formula, symmetry, case, theory, remark, result
Ni₂PtSi, #140, -, r2SCAN, -, Ni-site Vzz -4.74 ×10²¹ V/m²; Ni quadrupolar asymmetry parameter ηQ 0.57; magnitude of the Ni quadrupole coupling constant 18.6 MHz; highest zero-field quadrupole resonance frequency of the Ni nuclei 9.78 MHz; Si-site Vzz -2.15 ×10²¹ V/m²; Si quadrupolar asymmetry parameter ηQ 0.00
Ti₅TaC₆, #12, -, r2SCAN, -, D(EF) with spin-orbit interaction 0.18 per eV per atom; cohesive energy including spin-orbit coupling 7.35 eV atom⁻¹
C₁₆H₄₈Ge₄Tl₂P₂, #2, -, HSE06+D3, -, theoretical density 2.210 g/cm^3; average distance from each atom to its closest neighbor 1.202 Å; lattice parameter a 9.204 Å; b 9.420 Å; cell length c 9.697 Å; mean distance between the thallium site and the 2 closest atoms 2.209 Å
LiMgSc₈Au₂Zn₄, #10, -, PET-OMat-S (machine-learned potential), -, B0 69 GPa
VCr₂AlC₂, #194, "element: C, hole: whole", "r2SCAN, with a whole hole", -, absorption cross-section at the first C K-edge peak with a full core hole 2.653 Mb
Sr₂TiSnO₆, #87, -, PBEsol, -, V/N 12 Å³ per atom
"Zr in place of Co at the interface of CoSi2(111) on Si(111), type B", -, 1.95×10¹⁴ per cm², r2SCAN, another sort of site lies lower; the contact is strongly strained; a lone dopant may differ; an idealized interface; this method failed its lab check, "energy difference, interstitial in the Si interior minus principal interface site 0.79 eV; E(Si site, interior of Si) − E(main interface site) 0.64 eV; energy on the Si site in the first atomic layer of CoSi₂ relative to the main interface site -2.38 eV; relative energy (Co site in the 2nd atomic layer of CoSi₂ vs. main interface site) 0.00 eV; energy at the Co site in bulk CoSi₂ relative to the main interface site -0.56 eV; energy of the interstitial configuration in the interior of the CoSi₂ layer, measured from the primary interface site -1.33 eV"
Zn₂Cr₃O₈, #186, -, r2SCAN+U, without LO-TO splitting, top zone-centre optical mode 716 cm^-1
C₉H₆FeO₈, #2, 57Fe Mössbauer parameters, r2SCAN+rVV10, -, isomeric shift of Fe referred to alpha iron -0.31 mm/s; QS(Fe) 0.46 mm/s; Fe-site Vzz 2.69 ×10²¹ V/m²; Fe quadrupolar asymmetry parameter ηQ 0.36
HgCd3Cl8, R-3m, Li on Cd's site, r2SCAN+rVV10 with HSE06 band edges, further charges may be stable, emission linewidth at room temperature for electron capture by the 0 charge state 0.71 eV
Cu₂NiO₄, #15, -, r2SCAN+U, -, Cu phonon band center 283 cm^-1; Ni phonon band center 179 cm^-1; O phonon band center 470 cm^-1
LaY₃Al₈, #156, -, r2SCAN, -, unscreened plasma energy of the conduction electrons 3.51 eV; smallest principal value of unscreened ħω_p 3.35 eV; energy of the lowest-lying plasmon 13.99 eV; solar absorptance αs (opaque) 39 %; daylight transmittance of a 10 nm film 17 %; width of the photon-energy range with hyperbolic dispersion 0.00 eV
Ca3La3AlGa2Si3, C2, -, HSEsol, -, DOS near EF (about ±0.4 eV) 0.380 states/eV per atom
wolframite-type ScTaO₄, #13, -, r2SCAN shifted to the HSE06 gap, -, refractive index nb at 589 nm 2.08; index of refraction at 589 nm for light polarized 37° from the c-axis 2.13; refractive index at 589 nm in a direction 38° from the a axis 2.16
SrBr₂·6H₂O, #150, -, r2SCAN+rVV10 and r2SCAN, -, electron Fröhlich parameter αe 3.34; electron polaron binding energy 129 meV; effective mass of the electron polaron 0.86 m_e; hole Fröhlich parameter αh 8.67; ⟨ħω_LO⟩ 37 meV
Rh₃Pd₂Pt₄, #12, -, r2SCAN, -, average spin moment per Pd atom including induced moments 0.42 μB